DFT results

NaGaS3 (P21, no. 4)
functional: DFT (r2SCAN)
average atomic basin volume of sodium from Bader analysis: 9.9 Å^3
average atomic basin volume of gallium from Bader analysis: 13.5 Å^3
average atomic basin volume of sulfur from Bader analysis: 30.7 Å^3

Hf3VIr12 (P4/mmm, no. 123)
functional: DFT (r2SCAN)
elastic constant C11: 477 GPa
elastic constant C12: 228 GPa
elastic constant C13: 228 GPa
elastic constant C33: 474 GPa
elastic constant C44: 229 GPa
elastic constant C66: 239 GPa